Computed values

Compound	Symmetry	Case	Theory	Result
MgHgSi2As4	I-4	-	r2SCAN meta-GGA	vibrational entropy S_vib at T = 50 K 38.4 J/(mol K); vibrational entropy S_vib at T = 100 K 95.2 J/(mol K); vibrational entropy S_vib at T = 200 K 189.6 J/(mol K); vibrational entropy S_vib at T = 298 K 257.6 J/(mol K); vibrational entropy S_vib at T = 600 K 389.6 J/(mol K); vibrational entropy S_vib at T = 1000 K 489.6 J/(mol K)
KSbClF3	Pbca, no. 61	-	r2SCAN meta-GGA	vibrational entropy S_vib at T = 50 K 30.6 J/(mol K); vibrational entropy S_vib at T = 100 K 79.2 J/(mol K); vibrational entropy S_vib at T = 200 K 153.0 J/(mol K); vibrational entropy S_vib at T = 298 K 204.6 J/(mol K); vibrational entropy S_vib at T = 600 K 303.0 J/(mol K); vibrational entropy S_vib at T = 1000 K 378.0 J/(mol K)
Hf3TaGa2	Fmm2, no. 42	-	r2SCAN meta-GGA	E_hull 19 meV/atom; cohesion energy 5.89 eV atom⁻¹; electronic DOS g(EF) 0.63 per eV per atom; unrenormalised electronic heat capacity coefficient 8.94 mJ/(mol K²); theoretical density 12.64 g/cm³; formation energy with SOC -0.441 eV atom⁻¹
Sc3Ga5O12	Ia-3d, no. 230	-	r2SCAN meta-GGA	vibrational entropy S_vib at T = 50 K 14 J/(mol K); vibrational entropy S_vib at T = 100 K 74 J/(mol K); vibrational entropy S_vib at T = 200 K 224 J/(mol K); vibrational entropy S_vib at T = 298 K 358 J/(mol K); vibrational entropy S_vib at T = 600 K 654 J/(mol K); vibrational entropy S_vib at T = 1000 K 894 J/(mol K)
magnesium sesquicarbide (Mg2C3)	C2/m, no. 12	-	r2SCAN, harmonic, at constant volume	r²SCAN-calculated harmonic lattice heat capacity Cv at 298 K 85.5 J/(mol K)
Ti5NbMn6	Immm, no. 71	-	r2SCAN meta-GGA	cohesion energy 4.20 eV atom⁻¹; electronic DOS g(EF) 0.77 per eV per atom; unrenormalised electronic heat capacity coefficient 21.8 mJ/(mol K²); theoretical density 6.67 g/cm³
MgYCo4	F-43m, no. 216	-	PBEsol+DMFT	electronic heat capacity coefficient 69.06 mJ/(mol K²)
Ba3Ge2B6O16	P-1, no. 2	-	r2SCAN meta-GGA	heat capacity at 50 K and constant volume 78 J/(mol K); heat capacity at 100 K and constant volume 173 J/(mol K); heat capacity at 200 K and constant volume 310 J/(mol K); heat capacity at 298 K and constant volume 410 J/(mol K); heat capacity at 600 K and constant volume 567 J/(mol K); heat capacity at 1000 K and constant volume 629 J/(mol K)
CoPd3Ni3	R3m, no. 160	-	PBEsol+DMFT	electronic heat capacity coefficient 102.62 mJ/(mol K²)
V7Pt	I4/mmm, no. 139	-	r2SCAN meta-GGA	E_hull 14 meV/atom; cohesion energy 5.07 eV atom⁻¹; electronic DOS g(EF) 0.65 per eV per atom; unrenormalised electronic heat capacity coefficient 12.16 mJ/(mol K²); theoretical density 8.59 g/cm³; formation energy with SOC -0.276 eV atom⁻¹
YFeAl4 (001) surface	Pmma, no. 51	6.7-Å-thick slab	PBEsol+DMFT	electronic heat capacity coefficient 11.622 mJ/(mol K²)
Sc3Pd2Ag	P4/mmm, no. 123	-	PBEsol+DMFT	electronic heat capacity coefficient 10.434 mJ/(mol K²)
CaCu5-type SrCu5	-	-	a learned potential, harmonic, at constant volume, without any electrons' part, on a structure that the potential relaxed and DFT didn't	constant-volume heat capacity CV at 298 K (MLIP, harmonic approximation) 143.4 J/(mol K)
Hf3NiIr2Al3	P-62m, no. 189	-	r2SCAN meta-GGA	E_hull 0.0 meV/atom; cohesion energy 6.32 eV atom⁻¹; electronic DOS g(EF) 0.31 per eV per atom; unrenormalised electronic heat capacity coefficient 6.48 mJ/(mol K²); theoretical density 11.9 g/cm³; formation energy with SOC -0.910 eV atom⁻¹
WMoC2	Amm2, no. 38	-	PBEsol+DMFT	electronic heat capacity coefficient 1.732 mJ/(mol K²)
Ag2Au3Zn6	Cmmm	-	r2SCAN meta-GGA	E_hull 98 meV/atom; cohesion energy 2.33 eV atom⁻¹; electronic DOS g(EF) 0.25 per eV per atom; unrenormalised electronic heat capacity coefficient 6.4 mJ/(mol K²); theoretical density 11.18 g/cm³; formation energy with SOC -0.075 eV atom⁻¹
Rh6Al5Si	Immm, no. 71	-	r2SCAN meta-GGA	E_hull 45 meV/atom; cohesion energy 5.67 eV atom⁻¹; electronic DOS g(EF) 0.33 per eV per atom; unrenormalised electronic heat capacity coefficient 9.4 mJ/(mol K²); theoretical density 8.23 g/cm³
CoVSe2	P-4m2	-	r2SCAN+rVV10	E_hull 134 meV/atom; cohesion energy 4.41 eV atom⁻¹; electronic DOS g(EF) 0.41 per eV per atom; unrenormalised electronic heat capacity coefficient 3.84 mJ/(mol K²); theoretical density 5.47 g/cm³
CsLuCdTe3	Cmcm, no. 63	-	r2SCAN+rVV10	heat capacity at 50 K and constant volume 90.6 J/(mol K); heat capacity at 100 K and constant volume 128.4 J/(mol K); heat capacity at 200 K and constant volume 143.4 J/(mol K); heat capacity at 298 K and constant volume 147.0 J/(mol K); heat capacity at 600 K and constant volume 148.8 J/(mol K); heat capacity at 1000 K and constant volume 149.4 J/(mol K)
ZrTi3Fe4H4	Fmm2, no. 42	-	PBEsol+DMFT	electronic heat capacity coefficient 23.84 mJ/(mol K²)
Sc3PdGa2 (101) surface	P4/mmm, no. 123	9.4-Å-thick slab	PBEsol+DMFT	electronic heat capacity coefficient 11.370 mJ/(mol K²)
SrCrTeO6	P312, no. 149	-	harmonic phonons in HSE06 (with PBEsol+U's Born charges)	S_vib (298 K, HSE06) 166.5 J/(mol K); HSE06 harmonic constant-volume heat capacity CV at 298 K 162.9 J/(mol K); upper-to-lower edge frequency ratio of the lowest phonon band gap (HSE06, 1 if no gap) 1.05; frequency of the most unstable phonon mode in HSE06 (negative, or 0 if all modes are stable) 0 cm⁻¹; HSE06 mean phonon frequency ⟨ω⟩ 394 cm⁻¹; HSE06 zero-point energy 73.3 meV/atom
BaTaO3	Pm-3m, no. 221	-	PET-OMAD-S (machine-learned potential)	orientation-averaged linear thermal expansion coefficient αL(300 K) 5.571 10⁻⁶/K; thermodynamic Grüneisen parameter γth at 300 K 1.284; constant-pressure heat capacity at 300 K 102.65 J/(mol K); standard entropy at 298.15 K 116.15 J/(mol K)
EuSnP	P4/nmm, no. 129	-	r2SCAN+rVV10	E_hull 0.0 meV/atom; cohesion energy 4.12 eV atom⁻¹; electronic DOS g(EF) 0.58 per eV per atom; unrenormalised electronic heat capacity coefficient 4.11 mJ/(mol K²); theoretical density 6.42 g/cm³; formation energy with SOC -0.986 eV atom⁻¹